According to r2SCAN+U, Ca2NiTiO6 [R-3] (at 300 K) has a κ_L along a of 3.0 W/(m·K), a lattice thermal conductivity along [010] of 3.0 W/(m·K) and a lattice thermal conductivity along the c axis of 2.8 W/(m·K).

At the r2SCAN meta-GGA level, BeGeP2 [No. 122] (300 K) shows a lattice thermal conductivity of 68 W/(m·K), an isotopically pure lattice thermal conductivity of 81 W/(m·K), a lattice thermal conductivity at a grain size of 100 nm of 16 W/(m·K), a lattice thermal diffusivity α_L of 36 mm²/s, a heat capacity at constant volume (C_v) of 1.87 MJ/(m³ K) and an anharmonic linewidth/frequency (heat-capacity-weighted, %) of 0.21.

According to r2SCAN meta-GGA, YMgInS4 [Imma] (at 600 K) has a lattice thermal conductivity of 3.1 W/(m·K), an isotopically pure lattice thermal conductivity of 3.1 W/(m·K), a lattice thermal conductivity at a grain size of 100 nm of 1.9 W/(m·K), a lattice thermal diffusivity α_L of 1.8 mm²/s, a heat capacity at constant volume (C_v) of 1.73 MJ/(m³ K) and an anharmonic linewidth/frequency (heat-capacity-weighted, %) of 4.4.

At the r2SCAN+U level, Sr2FePdO6 [R-3] (at 300 K) (remark: These force constants put the top of the spectrum at 605 cm⁻¹, where frozen waves give 657, so the fit is doubtful; metallic, and in good metals electrons carry most of the heat; the lattice part leaves out scattering by electrons, so may be too high) shows a κ_L along a of 1.5 W/(m·K), a lattice thermal conductivity along [010] of 1.5 W/(m·K) and a lattice thermal conductivity along the c axis of 1.7 W/(m·K).

According to r2SCAN meta-GGA, Bi7O5F11 [No. 5] (300 K) has a lattice thermal conductivity of 1.2 W/(m·K), an isotopically pure lattice thermal conductivity of 1.2 W/(m·K), a lattice thermal conductivity at a grain size of 100 nm of 1.1 W/(m·K), a lattice thermal diffusivity α_L of 0.49 mm²/s, a heat capacity at constant volume (C_v) of 2.46 MJ/(m³ K) and an anharmonic linewidth/frequency (heat-capacity-weighted, %) of 7.0.

According to r2SCAN+rVV10, Ca3BiN [P63/mmc] (at 300 K) has a lattice thermal conductivity of 5.6 W/(m·K), an isotopically pure lattice thermal conductivity of 5.7 W/(m·K), a lattice thermal conductivity at a grain size of 100 nm of 4.4 W/(m·K), a lattice thermal diffusivity α_L of 3.7 mm²/s, a heat capacity at constant volume (C_v) of 1.51 MJ/(m³ K) and an anharmonic linewidth/frequency (heat-capacity-weighted, %) of 1.7.

At the r2SCAN+U level, strontium zinc cobalt fluoride (SrZnCoF6) [No. 163] (300 K) shows a κ_L along a of 3.6 W/(m·K), a lattice thermal conductivity along [010] of 3.6 W/(m·K) and a lattice thermal conductivity along the c axis of 2.9 W/(m·K).

At the r2SCAN meta-GGA level, YAgSeS [No. 4] (300 K) shows a lattice thermal conductivity of 1.4 W/(m·K), an isotopically pure lattice thermal conductivity of 1.5 W/(m·K), a lattice thermal conductivity at a grain size of 100 nm of 1.1 W/(m·K), a lattice thermal diffusivity α_L of 0.85 mm²/s, a heat capacity at constant volume (C_v) of 1.70 MJ/(m³ K) and an anharmonic linewidth/frequency (heat-capacity-weighted, %) of 4.0.